| compound | space group | theory | remark | result |
|---|---|---|---|---|
| Sc2GaAlO6 | Cm | r2SCAN+D3(BJ)-ATM | - | unit-cell volume 217.8 Å³; number of formula units Z 2 |
| rhombohedral ZrWN₂ | R3̄m, rhombohedral | SevenNet-l3i5 (machine-learned potential) | doubtful: it relaxed to a cell whose proportions differ from the given one's by over 8% | unit-cell volume (hexagonal axes, 12 atoms) 136.1 Å³ |
| orthorhombic PbReO₄Cl | Pmn2₁, orthorhombic | r2SCAN+rVV10 | - | unit-cell volume 232.7 Å³; number of formula units Z 2 |
| triclinic MgGa₂SeSTe₂ | P1, triclinic | DFT (r2SCAN) | - | unit-cell volume (7 atoms) 197.5 Å³; volume per atom 28.21 Å³ |
| monoclinic Mg₂HfTiP₃N | C2/m, monoclinic | DFT-PBEsol | - | unit-cell volume (32 atoms) 521.1 Å³ |
| tetragonal CaNiRuGe₂ | I4̄m2, tetragonal | DFT (LDA) | - | unit-cell volume 164.6 Å³; number of atoms in the cell 10 |
| rhombohedral EuNi₆S₈ | R3̄, rhombohedral | DFT (r2SCAN) | - | unit-cell volume (hexagonal axes) 744.3 Å³; number of formula units Z 3 |
| IrPt | R-3m | DFT-PBEsol | - | unit-cell volume (hexagonal axes) 87.15 Å³; number of atoms in the cell 6; volume per atom 14.52 Å³ |
| trigonal Sn₂GeO₆ | P321, trigonal | r2SCAN+rVV10 | - | unit-cell volume 294.3 Å³; number of atoms in the cell 27 |
| monoclinic Ge₈S₃Se₅ | P2/m, monoclinic | PET-OMAD-S (machine-learned potential) | - | unit-cell volume 329.2 Å³; number of atoms in the cell 16 |
| Sr2HfNbO6 | P4/mmm | PET-OMat-S (machine-learned potential) | - | unit-cell volume (Z = 1) 139.5 Å³; volume per atom 13.95 Å³ |
| rhombohedral Ag₈In₃Au | R3m, rhombohedral | DFT-PBEsol | - | unit-cell volume (hexagonal axes) 685.0 Å³; number of atoms in the cell 36 |